First-principles data

We ran MACE-MPA-0 (machine-learned potential) on BaLaCuO4 (#107) ((001) biaxial strain, ε = +1%) (remark: without LO-TO splitting) and found that its highest zone-center phonon is 501 cm⁻¹.

We ran MACE-MPA-0 (machine-learned potential) on Sn6S2Se3Te (P2/m) (remark: without LO-TO splitting) and found that its highest zone-center phonon is 200 cm⁻¹.

We ran PET-OMat-S (machine-learned potential) on NbAgCu4 (#216) (remark: without LO-TO splitting) and found that its highest zone-center phonon is 345 cm⁻¹.

When Ti2Si3C5 (#156) is calculated with HSE (remark: without LO-TO splitting), the highest zone-center phonon is 873 cm⁻¹.